Computed values

With r2SCAN+rVV10, we obtain for Mg3TeO5 (space group P21/m) a total magnetic moment of 0.00 μB/formula unit. Calculations on BaFeGe2O6 (space group I4/mmm) with r²SCAN yield a total magnetic moment of 0.00 μB/formula unit. Calculations on OsPt6Ni (space group P4/mmm) with LDA yield a total magnetic moment of 0.40 μB/formula unit. With r²SCAN, we obtain for CuNiCo4Se8 (space group F-43m) a total magnetic moment of 0.00 μB/formula unit. Calculations on Cd5Te4Se (space group P3m1) with r2SCANh yield a total magnetic moment of 0.00 μB/formula unit. With r²SCAN, we obtain for VCoAs (space group F-43m) a total magnetic moment of 1.00 μB/formula unit. Calculations on Na2Li2IrO4 (space group C2/m) with r2SCAN+rVV10 yield a total magnetic moment of 1.00 μB/formula unit. Calculations on IrPSe (space group R3) with r²SCAN yield a total magnetic moment of 0.00 μB/formula unit. With PBEsol, we obtain for copper(II) molybdate (CuMoO4) (space group P2/c) (remark: other calculations of this phase find no net moment) a total magnetic moment of 0.98 μB/formula unit. With r2SCAN+rVV10, we obtain for PrZrGe (space group I4/mmm) (remark: 4f moments left out) a total magnetic moment of 1.6 μB/formula unit. With r2SCAN+rVV10, we obtain for BaAg2SiS4 (space group I222) a total magnetic moment of 0.00 μB/formula unit. Calculations on MnFe5Ge3 (space group P-31m) with r²SCAN (remark: the magnetic order is undecided) yield a total magnetic moment of 11.29 μB/formula unit. Calculations on Tl2Ag2US4 (space group C2/m) with r²SCAN yield a total magnetic moment of 2.00 μB/formula unit. Calculations on Mn4Pd8MgGaBi2 (space group C2/m) with HSE06 (remark: another spin order may be lower) yield a total magnetic moment of 18.92 μB/formula unit. Calculations on K2TcOF4 (space group P4/mmm) with HSE06 yield a total magnetic moment of 0.00 μB/formula unit. Calculations on LiScZr2O6 (space group Pmn21) with r²SCAN yield a total magnetic moment of 0.00 μB/formula unit. With optB86b-vdW, we obtain for silicon monosulfide (SiS) (space group Pnma) a total magnetic moment of 0.00 μB/formula unit. With PBE, we obtain for Fe3GaH (space group Pm-3m) a total magnetic moment of 6.24 μB/formula unit. With r²SCAN, we obtain for Ti8In8ON3 (space group R-3m) a total magnetic moment of 0.00 μB/formula unit. Calculations on parawollastonite (CaSiO3) (space group P21/c) with r²SCAN yield a total magnetic moment of 0.00 μB/formula unit. Calculations on Ba2NbO3N (space group Pnma) with r²SCAN yield a total magnetic moment of 0.00 μB/formula unit. With LDA, we obtain for ilmenite-type cobalt metatitanate (remark: other calculations of this phase find no net moment) a total magnetic moment of 3.0 μB/formula unit. Calculations on InVTe3 (space group Pnma) with r2SCAN+rVV10 (remark: the magnetic order is undecided) yield a total magnetic moment of 2.0 μB/formula unit. Calculations on Ni2MnIn (space group Fm-3m) with vdW-DF2 yield a total magnetic moment of 4.22 μB/formula unit.